Task: estimate the r²SCAN result for α-CaF2 (at T = 600 K).
Answer: phononic part of the thermal conductivity 5.1 W/mK, lattice thermal conductivity without isotope scattering 5.1 W/mK, lattice thermal conductivity at a crystallite size of 100 nm 4.4 W/mK, phonon thermal diffusivity D_ph 1.7 mm²/s, C_V/V 2.98 MJ/(m³ K) and heat-capacity-weighted anharmonic linewidth (% of frequency) 6.3

Q: What does r²SCAN give for LaTmO3 (Pnma) (at 300 K)?
A: The phononic part of the thermal conductivity is 2.8 W/mK, the lattice thermal conductivity without isotope scattering is 2.8 W/mK, the lattice thermal conductivity at a crystallite size of 100 nm is 2.0 W/mK, the phonon thermal diffusivity D_ph is 1.2 mm²/s, the C_V/V is 2.37 MJ/(m³ K) and the heat-capacity-weighted anharmonic linewidth (% of frequency) is 4.2.

Task: estimate the r2SCAN+U result for rhombohedral Y3VO6 (yttrium vanadium oxide) (R-3, #148) (at T = 300 K).
Answer: phononic part of the thermal conductivity 4.5 W/mK, lattice thermal conductivity without isotope scattering 4.5 W/mK, lattice thermal conductivity at a crystallite size of 100 nm 3.5 W/mK, phonon thermal diffusivity D_ph 1.8 mm²/s, C_V/V 2.44 MJ/(m³ K) and heat-capacity-weighted anharmonic linewidth (% of frequency) 2.8

Q: What does r²SCAN give for monoclinic CuZn2F8 (copper zinc fluoride) (C2/m, #12) (at T = 300 K) (remark: metallic, and in good metals electrons carry most of the heat; the lattice part leaves out scattering by electrons, so may be too high)?
A: The phononic part of the thermal conductivity is 2.6 W/mK, the lattice thermal conductivity without isotope scattering is 2.6 W/mK, the lattice thermal conductivity at a crystallite size of 100 nm is 2.1 W/mK, the phonon thermal diffusivity D_ph is 0.84 mm²/s, the C_V/V is 3.15 MJ/(m³ K) and the heat-capacity-weighted anharmonic linewidth (% of frequency) is 6.4.

Task: estimate the r²SCAN result for NdGaO3 (Pnma) (at 600 K).
Answer: κ_L along a 2.9 W/mK, κ_ph ∥ b 3.5 W/mK and κ_lat (c axis) 3.6 W/mK

Q: What does r²SCAN give for orthorhombic RuO2F (Pnna, #52) (at T = 600 K)?
A: The phononic part of the thermal conductivity is 4.6 W/mK, the lattice thermal conductivity without isotope scattering is 4.7 W/mK, the lattice thermal conductivity at a crystallite size of 100 nm is 3.7 W/mK, the phonon thermal diffusivity D_ph is 1.6 mm²/s, the C_V/V is 2.87 MJ/(m³ K) and the heat-capacity-weighted anharmonic linewidth (% of frequency) is 3.3.

Task: estimate the r2SCAN+U result for orthorhombic NiSeO4 (Cmcm, #63) (at T = 600 K).
Answer: κ_L along a 6.3 W/mK, κ_ph ∥ b 4.8 W/mK and κ_lat (c axis) 4.5 W/mK

Task: estimate the r2SCAN+U result for monoclinic Mn(SeO3)2 (P21/c, #14) (at T = 300 K).
Answer: phononic part of the thermal conductivity 12 W/mK, lattice thermal conductivity without isotope scattering 12 W/mK, lattice thermal conductivity at a crystallite size of 100 nm 6.6 W/mK, phonon thermal diffusivity D_ph 5.5 mm²/s, C_V/V 2.14 MJ/(m³ K) and heat-capacity-weighted anharmonic linewidth (% of frequency) 1.1

Task: estimate the r²SCAN result for tetragonal Na2Mg2AsP (P4mm, #99) (at T = 300 K).
Answer: κ_L along a 2.2 W/mK, κ_ph ∥ b 2.2 W/mK and κ_lat (c axis) 1.4 W/mK

Q: What does r²SCAN give for Sm3BeCrS7 (P63) (at 600 K)?
A: The κ_L along a is 1.0 W/mK, the κ_ph ∥ b is 1.0 W/mK and the κ_lat (c axis) is 2.0 W/mK.

Task: estimate the r2SCAN+rVV10 result for rhombohedral TlBa3US6 (thallium barium uranium sulfide) (R-3c, #167) (at T = 300 K).
Answer: phononic part of the thermal conductivity 1.1 W/mK, lattice thermal conductivity without isotope scattering 1.1 W/mK, lattice thermal conductivity at a crystallite size of 100 nm 0.84 W/mK, phonon thermal diffusivity D_ph 0.79 mm²/s, C_V/V 1.35 MJ/(m³ K) and heat-capacity-weighted anharmonic linewidth (% of frequency) 3.1

Q: What does r²SCAN give for type-IV clathrate Si (at T = 300 K)?
A: The phononic part of the thermal conductivity is 49 W/mK, the lattice thermal conductivity without isotope scattering is 52 W/mK, the lattice thermal conductivity at a crystallite size of 100 nm is 9.8 W/mK, the phonon thermal diffusivity D_ph is 34 mm²/s, the C_V/V is 1.44 MJ/(m³ K) and the heat-capacity-weighted anharmonic linewidth (% of frequency) is 0.27.
Experimentally, Si (diamond, Fd-3m) has a thermal conductivity of 1.5 W/(cm K).

Task: estimate the r²SCAN result for NiSiTe (Pca21) (at 600 K) (remark: metallic, and in good metals electrons carry most of the heat; the lattice part leaves out scattering by electrons, so may be too high).
Answer: κ_L along a 4.4 W/mK, κ_ph ∥ b 3.2 W/mK and κ_lat (c axis) 5.2 W/mK

Task: estimate the r²SCAN result for orthorhombic Ba3AlO4 (barium aluminum oxide) (Pnma, #62) (at T = 300 K).
Answer: κ_L along a 1.5 W/mK, κ_ph ∥ b 1.6 W/mK and κ_lat (c axis) 1.5 W/mK

Q: What does r2SCAN+rVV10 give for Ba3OTe2 (Pnma) (at 300 K)?
A: The phononic part of the thermal conductivity is 1.2 W/mK, the lattice thermal conductivity without isotope scattering is 1.2 W/mK, the lattice thermal conductivity at a crystallite size of 100 nm is 0.94 W/mK, the phonon thermal diffusivity D_ph is 1.1 mm²/s, the C_V/V is 1.10 MJ/(m³ K) and the heat-capacity-weighted anharmonic linewidth (% of frequency) is 2.3.

Q: What does r2SCAN+rVV10 give for monoclinic AlIrBr6 (aluminum iridium bromide) (C2, #5) (at T = 300 K)?
A: The κ_L along a is 6.5 W/mK, the κ_ph ∥ b is 6.2 W/mK and the κ_lat (c axis) is 1.6 W/mK.

Task: estimate the r2SCAN+rVV10 result for monoclinic MnZrSe4 (manganese zirconium selenide) (C2/m, #12) (at T = 600 K) (remark: metallic, and in good metals electrons carry most of the heat; the lattice part leaves out scattering by electrons, so may be too high).
Answer: phononic part of the thermal conductivity 2.0 W/mK, lattice thermal conductivity without isotope scattering 2.0 W/mK, lattice thermal conductivity at a crystallite size of 100 nm 1.6 W/mK, phonon thermal diffusivity D_ph 1.2 mm²/s, C_V/V 1.74 MJ/(m³ K) and heat-capacity-weighted anharmonic linewidth (% of frequency) 5.5

Task: estimate the r²SCAN result for tetragonal Cd2OSe (I-42d, #122) (at T = 300 K).
Answer: phononic part of the thermal conductivity 3.2 W/mK, lattice thermal conductivity without isotope scattering 3.3 W/mK, lattice thermal conductivity at a crystallite size of 100 nm 2.0 W/mK, phonon thermal diffusivity D_ph 1.8 mm²/s, C_V/V 1.75 MJ/(m³ K) and heat-capacity-weighted anharmonic linewidth (% of frequency) 1.9

Task: estimate the r²SCAN result for trigonal Ti3O (titanium oxide) (P312, #149) (at T = 600 K) (remark: metallic, and in good metals electrons carry most of the heat; the lattice part leaves out scattering by electrons, so may be too high).
Answer: phononic part of the thermal conductivity 7.7 W/mK, lattice thermal conductivity without isotope scattering 7.8 W/mK, lattice thermal conductivity at a crystallite size of 100 nm 5.9 W/mK, phonon thermal diffusivity D_ph 2.6 mm²/s, C_V/V 2.93 MJ/(m³ K) and heat-capacity-weighted anharmonic linewidth (% of frequency) 1.4

Task: estimate the r2SCAN+U result for orthorhombic MgNiPt2O6 (magnesium nickel platinum oxide) (Cmmm, #65) (at T = 600 K).
Answer: κ_L along a 12 W/mK, κ_ph ∥ b 9.6 W/mK and κ_lat (c axis) 17 W/mK

Task: estimate the r²SCAN result for Sc6SeO12 (R-3) (at 300 K).
Answer: phononic part of the thermal conductivity 6.5 W/mK, lattice thermal conductivity without isotope scattering 6.5 W/mK, lattice thermal conductivity at a crystallite size of 100 nm 4.6 W/mK, phonon thermal diffusivity D_ph 2.3 mm²/s, C_V/V 2.79 MJ/(m³ K) and heat-capacity-weighted anharmonic linewidth (% of frequency) 2.0

Q: What does r²SCAN give for triclinic Cu2ZnSnSe3S (P1, #1) (at T = 300 K)?
A: The phononic part of the thermal conductivity is 6.3 W/mK, the lattice thermal conductivity without isotope scattering is 6.3 W/mK, the lattice thermal conductivity at a crystallite size of 100 nm is 2.6 W/mK, the phonon thermal diffusivity D_ph is 3.6 mm²/s, the C_V/V is 1.76 MJ/(m³ K) and the heat-capacity-weighted anharmonic linewidth (% of frequency) is 2.8.

Task: estimate the r²SCAN result for monoclinic SrMg2Al2N4 (strontium magnesium aluminum nitride) (Cm, #8) (at T = 600 K).
Answer: phononic part of the thermal conductivity 6.3 W/mK, lattice thermal conductivity without isotope scattering 6.4 W/mK, lattice thermal conductivity at a crystallite size of 100 nm 4.9 W/mK, phonon thermal diffusivity D_ph 2.1 mm²/s, C_V/V 3.05 MJ/(m³ K) and heat-capacity-weighted anharmonic linewidth (% of frequency) 2.0

Q: What does r2SCAN+rVV10 give for orthorhombic GeP2 (Pbam, #55) (at T = 300 K)?
A: The phononic part of the thermal conductivity is 22 W/mK, the lattice thermal conductivity without isotope scattering is 25 W/mK, the lattice thermal conductivity at a crystallite size of 100 nm is 11 W/mK, the phonon thermal diffusivity D_ph is 13 mm²/s, the C_V/V is 1.69 MJ/(m³ K) and the heat-capacity-weighted anharmonic linewidth (% of frequency) is 0.33.